First-principles data

We ran HISS on Mo3AlNi2 in P3m1 and found that its conventional cell volume is 82.14 Å³ and its number of atoms in the cell is 6. We ran r²SCAN on Ge4P3H7 in P1 and found that its conventional cell volume is 225.8 Å³ and its number of formula units Z is 1. When monoclinic In4N3P in Cm, #8 is calculated with GGA-PBEsol, the conventional cell volume is 282.6 Å³ and the number of formula units Z is 2. When orthorhombic GaS6Y3 in Cmc21, #36 is calculated with GGA-PBEsol, the conventional cell volume (40 atoms) is 884.1 Å³ and the volume per atom is 22.10 Å³. We ran r2SCAN+rVV10 on Tl2Tm2PaSe6 in C2/m and found that its conventional cell volume is 671.9 Å³ and its number of atoms in the cell is 22. When triclinic AlInSeTe3Zn in P1, #1 is calculated with GGA-PBEsol, the conventional cell volume (7 atoms) is 207.8 Å³ and the volume per atom is 29.68 Å³. When rhombohedral CaN2Ta in R-3m, #166 is calculated with r²SCAN, the conventional cell volume (hexagonal axes, 12 atoms) is 144.1 Å³ and the volume per atom is 12.01 Å³. When triclinic AlAs2Ga3PSb in P1, #1 is calculated with r²SCAN, the conventional cell volume is 188.5 Å³ and the number of formula units Z is 1.